{"compound": "NbVP", "space_group": "Pnma", "method": "r²SCAN", "unit cell volume (Z = 4) [Å³]": 167.3}
{"compound": "As4Se4", "space_group": "P2_1/c", "method": "r²SCAN+D4", "unit-cell volume [Å³]": 874.6, "number of atoms in the cell": 32, "volume per atom [Å³]": 27.33}
{"compound": "Te2At", "space_group": "P4/nmm", "method": "r²SCAN+rVV10", "conventional cell volume (6 atoms) [Å³]": 228.5}
{"compound": "LaNi4", "space_group": "R-3m", "method": "GGA-PBEsol", "volume of the conventional unit cell (hexagonal axes) [Å³]": 1507, "number of atoms in the cell": 105}
{"compound": "GeClF", "space_group": "P2_1", "method": "r²SCAN+rVV10", "cell volume [Å³]": 128.7, "number of atoms in the cell": 6}
{"compound": "Li", "space_group": "Im-3m", "method": "GGA-PBEsol", "volume of the unit cell (2 atoms) [Å³]": 40.62}
{"compound": "Ti3AlCo4", "space_group": "Im-3m", "method": "EAM (force field)", "unit cell volume (16 atoms) [Å³]": 224.4}
{"compound": "NiCoF6", "space_group": "R-3", "method": "HSE", "volume of the conventional unit cell (hexagonal axes) [Å³]": 274.8, "number of atoms in the cell": 24}
{"compound": "Rb2KAu6", "space_group": "P4/mmm", "method": "r²SCAN", "conventional cell volume (Z = 1) [Å³]": 292.1}
{"compound": "ZrPd2Al5", "space_group": "I4/mmm", "method": "MACE-MPA-0 (machine-learned potential)", "volume of the conventional unit cell [Å³]": 254.6, "number of formula units Z": 2}
{"compound": "TiSnS4", "space_group": "Imma", "method": "SevenNet-l3i5 (machine-learned potential)", "conventional cell volume [Å³]": 542.2, "number of formula units Z": 4}
{"compound": "La2Cu9Mn3As7", "space_group": "Pm", "method": "GGA-PBE", "volume of the unit cell [Å³]": 345.2, "number of formula units Z": 1, "volume per atom [Å³]": 16.44}